First-principles data

Task: estimate the PET-OMat-S (machine-learned potential) result for Co3CuAl4 in P2/m.
Answer: conventional cell volume (Z = 1) 97.76 Å³

Q: What does r²SCAN give for NbPdZn2 in P4/mmm?
A: The conventional cell volume (Z = 1) is 59.68 Å³.

Q: What does PBE give for CrFeCo2P2 in P-62m?
A: The unit cell volume is 197.7 Å³ and the number of formula units Z is 3.

Q: What does r²SCAN give for GaIrS in Pmn21?
A: The volume of the conventional unit cell (6 atoms) is 97.80 Å³ and the volume per atom is 16.30 Å³.